Calculated properties

According to r2SCAN+rVV10, In3SbTe2 (I4/mmm) has an interband part of Im ε(ω) at a photon energy of 3 eV of 16 and an interband part of Im ε(ω) at a photon energy of 5 eV of 5.9.
According to DFT (r2SCAN), La3MgZn2 (P4/mmm) has an interband part of Im ε(ω) at a photon energy of 0.5 eV of 63, an interband part of Im ε(ω) at a photon energy of 0.75 eV of 33, an interband part of Im ε(ω) at a photon energy of 1 eV of 33, an interband part of Im ε(ω) at a photon energy of 1.25 eV of 36, an interband part of Im ε(ω) at a photon energy of 1.5 eV of 30 and an interband part of Im ε(ω) at a photon energy of 2 eV of 21.
According to DFT (r2SCAN), Mg4RhPd3 (R-3m) has an interband part of Im ε(ω) at a photon energy of 3 eV of 7.6 and an interband part of Im ε(ω) at a photon energy of 5 eV of 4.4.
According to DFT (r2SCAN), Pd6PtW (Amm2) has an interband part of Im ε(ω) at a photon energy of 0.5 eV of 152, an interband part of Im ε(ω) at a photon energy of 0.75 eV of 101, an interband part of Im ε(ω) at a photon energy of 1 eV of 71, an interband part of Im ε(ω) at a photon energy of 1.25 eV of 43, an interband part of Im ε(ω) at a photon energy of 1.5 eV of 34 and an interband part of Im ε(ω) at a photon energy of 2 eV of 29.
At the DFT (r2SCAN) level, Ag3Cu5 (P4/mmm) shows an interband part of Im ε(ω) at a photon energy of 3 eV of 4.5 and an interband part of Im ε(ω) at a photon energy of 5 eV of 4.8.
According to r2SCAN+U, Ba2NiO6Os (Fm-3m) has an interband part of Im ε(ω) at a photon energy of 3 eV of 5.3 and an interband part of Im ε(ω) at a photon energy of 5 eV of 0.64.
At the DFT (r2SCAN) level, CmAuAl4Ge2 (R-3m) shows an interband part of Im ε(ω) at a photon energy of 0.5 eV of 19, an interband part of Im ε(ω) at a photon energy of 0.75 eV of 15, an interband part of Im ε(ω) at a photon energy of 1 eV of 9.9, an interband part of Im ε(ω) at a photon energy of 1.25 eV of 14, an interband part of Im ε(ω) at a photon energy of 1.5 eV of 17 and an interband part of Im ε(ω) at a photon energy of 2 eV of 19.
At the DFT (r2SCAN) level, In3MnRh4 (P4/mmm) shows an interband part of Im ε(ω) at a photon energy of 3 eV of 13 and an interband part of Im ε(ω) at a photon energy of 5 eV of 8.0.